DFT results

Ta6Ni7 in R-3m by HSE06 hybrid DFT -> volume of the conventional unit cell (hexagonal axes) 531.5 Å³, number of atoms in the cell 39, volume per atom 13.63 Å³
Ta2Mn3Si in P63/mmc by DFT (PBEsol) -> volume of the conventional unit cell 155.2 Å³, number of atoms in the cell 12, volume per atom 12.94 Å³
LiLa2RuO6 in P21/c by r2SCAN+U -> volume of the conventional unit cell (20 atoms) 246.0 Å³
Y4SbTe3 in Cmmm by r2SCAN meta-GGA -> volume of the conventional unit cell (16 atoms) 472.3 Å³
AlO in I4/mmm by DFT (PBEsol) -> volume of the conventional unit cell (Z = 4) 102.9 Å³, volume per atom 12.86 Å³
RbCu2TaTe4 in Ama2 by r2SCAN+rVV10 -> volume of the conventional unit cell 987.2 Å³, number of formula units Z 4
MgCu3O4 in P-43m by DFT-LDA (remark: doubtful) -> volume of the conventional unit cell (8 atoms) 88.00 Å³
Y4In3GaSe2 in Pm by r2SCAN+SOC -> volume of the conventional unit cell 250.9 Å³, number of atoms in the cell 10
Ge2MoS7 in Pc by r2SCAN+rVV10 -> volume of the conventional unit cell 904.0 Å³, number of formula units Z 4, volume per atom 22.60 Å³
NiCo2Ge2 in P4/mbm by r2SCAN meta-GGA -> volume of the conventional unit cell (10 atoms) 119.3 Å³
La2GaNiB2N2 in P-4m2 by DFT-LDA -> volume of the conventional unit cell (Z = 1) 104.1 Å³
FeNi2Rh3 in Cmmm by r2SCAN meta-GGA -> volume of the conventional unit cell (24 atoms) 305.0 Å³